Computed values

Compound; Symmetry; Functional; Remark; Result
ZrTe; P4/nmm; r²SCAN; -; unit-cell volume (Z = 2) 105.6 Å³
BVO4; I-4; LDA+U; -; "cell volume V (Z = 2) 158.7 Å³; volume per atom 13.22 Å³"
W2S3Se; Pmm2; PBE+D3(BJ); -; "conventional cell volume 216.2 Å³; number of formula units Z 2"
TiBr2I2; Cmmm; MACE-MPA-0+D3(BJ) (machine-learned potential); doubtful: it relaxed to a cell whose proportions differ from the given one's by over 8%; "unit cell volume 320.7 Å³; number of formula units Z 2"
Rb2AgLuI6; Fm-3m; r²SCAN+rVV10; -; cell volume V (Z = 4) 1656 Å³
chalcopyrite CuGaSe2; I-42d; r²SCAN; -; volume of the conventional unit cell (Z = 4) 349.0 Å³
NbGaSi; Cmcm; HSE; -; "unit cell volume 183.5 Å³; number of atoms in the cell 12"
Y2Mn2Ga2C; C2/m; PET-OMat-S (machine-learned potential); -; "volume of the conventional unit cell 235.3 Å³; number of atoms in the cell 14"
Mo2Si2Te7; P312; r²SCAN+D4; -; "volume of the conventional unit cell 685.3 Å³; number of formula units Z 2"
Mg2Sc2Ti; I4/mmm; r²SCAN; -; cell volume V (Z = 2) 220.7 Å³
inverse spinel MgIn2S4; Imma; revPBE; -; "unit cell volume 653.8 Å³; number of atoms in the cell 28; volume per atom 23.35 Å³"
Rb2UNp2S6; C2/m; r²SCAN+rVV10; -; "unit cell volume 676.1 Å³; number of atoms in the cell 22"
Zr2Pd; Fmmm; TM; -; conventional cell volume (Z = 4) 237.2 Å³
Sn2GeN4; P2_1/m; PET-OMat-S+D3(BJ) (machine-learned potential); -; "unit cell volume 214.6 Å³; number of formula units Z 2; volume per atom 15.33 Å³"
NbMo2Rh; Ama2; GGA-PBEsol; -; unit-cell volume (Z = 4) 248.0 Å³
MgCdSSe; P4/mmm; r²SCAN; -; "volume of the conventional unit cell 82.43 Å³; number of formula units Z 1"
Al4NPAs2; P-42m; r²SCAN+D3(BJ); -; "unit cell volume 145.1 Å³; number of atoms in the cell 8; volume per atom 18.14 Å³"
HgCdNiF6; P-31c; r²SCAN+U; -; "unit cell volume (Z = 2) 248.2 Å³; volume per atom 13.79 Å³"
Ni3V2O8; R-3m; r²SCAN+U; -; "volume of the conventional unit cell (hexagonal axes) 415.7 Å³; number of formula units Z 3; volume per atom 10.66 Å³"
Hf3Sn; Pm-3n; GGA-PBEsol; -; "volume of the conventional unit cell 168.0 Å³; number of atoms in the cell 8"
YAlO3; R-3; GGA-PBEsol; -; volume of the unit cell (hexagonal axes, Z = 6) 334.9 Å³
CsCl-type LaMg; -; AM05; -; "conventional cell volume 60.31 Å³; number of atoms in the cell 2; volume per atom 30.16 Å³"
RbLiO; Pnma; r²SCAN; -; "volume of the conventional unit cell 202.4 Å³; number of atoms in the cell 12; volume per atom 16.87 Å³"
Y6GeSi2Se3; C2/m; r²SCAN; -; "volume of the conventional unit cell 599.5 Å³; number of formula units Z 2"